{"formula": "hexagonal Y3CuGeSe7", "sg": "P63", "xc": "r²SCAN", "Fröhlich coupling constant α for electrons": 0.958, "electron-polaron binding energy Eb [meV]": 24, "conduction-band polaron mass [m_e]": 0.56, "Fröhlich coupling constant α for holes": 1.32, "E_bind of the hole polaron [meV]": 33, "m_pol (holes) [m_e]": 1.1}
{"formula": "rhombohedral Rb2Sn(IO3)6", "sg": "R-3", "xc": "r²SCAN", "Fröhlich coupling constant α for electrons": 3.77, "electron-polaron binding energy Eb [meV]": 149, "conduction-band polaron mass [m_e]": 2.4, "Fröhlich coupling constant α for holes": 10.5, "average LO phonon energy [meV]": 38}
{"formula": "cubic BaZrO3", "sg": "Pm-3m", "xc": "r²SCAN", "Fröhlich coupling constant α for electrons": 2.26, "electron-polaron binding energy Eb [meV]": 162, "conduction-band polaron mass [m_e]": 0.94, "Fröhlich coupling constant α for holes": 3.92, "E_bind of the hole polaron [meV]": 287, "m_pol (holes) [m_e]": 5.2}
{"formula": "monoclinic Ba3Ca2Ge2N6", "sg": "C2/c", "xc": "r²SCAN", "Fröhlich coupling constant α for electrons": 1.51, "electron-polaron binding energy Eb [meV]": 67, "conduction-band polaron mass [m_e]": 0.51, "Fröhlich coupling constant α for holes": 3.41, "E_bind of the hole polaron [meV]": 156, "m_pol (holes) [m_e]": 4.3}
{"formula": "Nd(OH)2Cl", "sg": "P21/m", "xc": "r²SCAN", "Fröhlich coupling constant α for electrons": 3.26, "electron-polaron binding energy Eb [meV]": 160, "conduction-band polaron mass [m_e]": 1.9, "Fröhlich coupling constant α for holes": 4.08, "E_bind of the hole polaron [meV]": 200, "average LO phonon energy [meV]": 47}
{"formula": "BaSr2CaSb2O", "sg": "I4mm", "xc": "r²SCAN+rVV10 and r²SCAN", "Fröhlich coupling constant α for electrons": 0.939, "electron-polaron binding energy Eb [meV]": 23, "conduction-band polaron mass [m_e]": 0.29, "Fröhlich coupling constant α for holes": 1.27, "E_bind of the hole polaron [meV]": 32}
{"formula": "SnBS3", "sg": "P21/c", "xc": "r²SCAN+rVV10 and r²SCAN", "Fröhlich coupling constant α for electrons": 2.01, "electron-polaron binding energy Eb [meV]": 43, "conduction-band polaron mass [m_e]": 1.1, "Fröhlich coupling constant α for holes": 2.58, "E_bind of the hole polaron [meV]": 57, "m_pol (holes) [m_e]": 2.3}
{"formula": "tetragonal HgBeS2", "sg": "I-42d", "xc": "r²SCAN", "Fröhlich coupling constant α for electrons": 1.00, "electron-polaron binding energy Eb [meV]": 27, "conduction-band polaron mass [m_e]": 0.29, "Fröhlich coupling constant α for holes": 1.60, "E_bind of the hole polaron [meV]": 44, "m_pol (holes) [m_e]": 0.88}
{"formula": "MgP2", "sg": "P43212", "xc": "r²SCAN", "Fröhlich coupling constant α for electrons": 0.653, "electron-polaron binding energy Eb [meV]": 25, "average LO phonon energy [meV]": 39}
{"formula": "trigonal Cd2Os(CN)6", "sg": "P-31m", "xc": "r²SCAN", "Fröhlich coupling constant α for electrons": 2.37, "electron-polaron binding energy Eb [meV]": 78, "conduction-band polaron mass [m_e]": 1.1, "Fröhlich coupling constant α for holes": 3.35, "E_bind of the hole polaron [meV]": 112, "m_pol (holes) [m_e]": 2.8}
{"formula": "rhombohedral BiInF6", "sg": "R-3", "xc": "r²SCAN", "Fröhlich coupling constant α for electrons": 4.13, "electron-polaron binding energy Eb [meV]": 200, "conduction-band polaron mass [m_e]": 1.8, "Fröhlich coupling constant α for holes": 7.01, "average LO phonon energy [meV]": 46}
{"formula": "cubic Li4(BH4)(NH2)3", "sg": "I213", "xc": "r²SCAN", "Fröhlich coupling constant α for electrons": 2.60, "electron-polaron binding energy Eb [meV]": 171, "conduction-band polaron mass [m_e]": 1.1, "Fröhlich coupling constant α for holes": 8.81, "average LO phonon energy [meV]": 63}
{"formula": "orthorhombic P4ON6", "sg": "Pnnm", "xc": "r²SCAN", "Fröhlich coupling constant α for electrons": 1.55, "electron-polaron binding energy Eb [meV]": 178, "conduction-band polaron mass [m_e]": 0.92, "average LO phonon energy [meV]": 113}
{"formula": "Au3NbTe2Se2", "sg": "Cmm2", "xc": "r²SCAN+rVV10 and r²SCAN", "Fröhlich coupling constant α for electrons": 0.161, "electron-polaron binding energy Eb [meV]": 2.3, "conduction-band polaron mass [m_e]": 0.42, "Fröhlich coupling constant α for holes": 0.151, "E_bind of the hole polaron [meV]": 2.1, "m_pol (holes) [m_e]": 0.33}
{"formula": "monoclinic Pb4(CO3)Cl6·H2O", "sg": "P21/m", "xc": "r²SCAN+rVV10 and r²SCAN", "Fröhlich coupling constant α for electrons": 3.31, "electron-polaron binding energy Eb [meV]": 93, "conduction-band polaron mass [m_e]": 1.1, "Fröhlich coupling constant α for holes": 5.94, "average LO phonon energy [meV]": 27}
{"formula": "ilmenite KSbO3", "xc": "r²SCAN", "Fröhlich coupling constant α for electrons": 2.06, "electron-polaron binding energy Eb [meV]": 121, "conduction-band polaron mass [m_e]": 0.68, "Fröhlich coupling constant α for holes": 8.42, "average LO phonon energy [meV]": 58}
{"formula": "tetragonal SrAgTeF", "sg": "P4/nmm", "xc": "r²SCAN", "Fröhlich coupling constant α for electrons": 1.25, "electron-polaron binding energy Eb [meV]": 32, "conduction-band polaron mass [m_e]": 0.32, "average LO phonon energy [meV]": 25}
{"formula": "trigonal ordered CuIn0.5Ga0.5O2", "sg": "P-3m1", "xc": "r²SCAN", "Fröhlich coupling constant α for electrons": 0.901, "electron-polaron binding energy Eb [meV]": 56, "conduction-band polaron mass [m_e]": 0.57, "Fröhlich coupling constant α for holes": 2.63, "E_bind of the hole polaron [meV]": 170, "m_pol (holes) [m_e]": 6.4}
{"formula": "orthorhombic SiO2", "sg": "C2221", "xc": "r²SCAN", "Fröhlich coupling constant α for electrons": 1.81, "electron-polaron binding energy Eb [meV]": 191, "conduction-band polaron mass [m_e]": 0.78, "Fröhlich coupling constant α for holes": 4.88, "E_bind of the hole polaron [meV]": 539, "average LO phonon energy [meV]": 103}
{"formula": "tetragonal PrBi2O4Br", "sg": "P4/mmm", "xc": "r²SCAN", "Fröhlich coupling constant α for electrons": 1.53, "electron-polaron binding energy Eb [meV]": 64, "conduction-band polaron mass [m_e]": 0.37, "Fröhlich coupling constant α for holes": 3.13, "E_bind of the hole polaron [meV]": 136, "average LO phonon energy [meV]": 42}
{"formula": "rock-salt BaSe", "sg": "Fm-3m", "xc": "r²SCAN+rVV10 and r²SCAN", "Fröhlich coupling constant α for electrons": 2.09, "electron-polaron binding energy Eb [meV]": 47, "conduction-band polaron mass [m_e]": 0.65, "Fröhlich coupling constant α for holes": 2.78, "E_bind of the hole polaron [meV]": 63, "m_pol (holes) [m_e]": 1.5}
{"formula": "orthorhombic Ca2BiNbO6", "sg": "Cmc21", "xc": "r²SCAN", "Fröhlich coupling constant α for electrons": 3.33, "electron-polaron binding energy Eb [meV]": 190, "Fröhlich coupling constant α for holes": 7.31, "average LO phonon energy [meV]": 55}
{"formula": "cubic ZnCo2S4", "sg": "Fd-3m", "xc": "r²SCAN", "Fröhlich coupling constant α for electrons": 0.103, "electron-polaron binding energy Eb [meV]": 2.6, "conduction-band polaron mass [m_e]": 0.71, "Fröhlich coupling constant α for holes": 0.214, "E_bind of the hole polaron [meV]": 5.5, "m_pol (holes) [m_e]": 2.6}
{"formula": "orthorhombic Zn2SnO4", "sg": "Cmmm", "xc": "r²SCAN", "Fröhlich coupling constant α for electrons": 1.33, "electron-polaron binding energy Eb [meV]": 68, "conduction-band polaron mass [m_e]": 0.26, "Fröhlich coupling constant α for holes": 5.78, "average LO phonon energy [meV]": 50}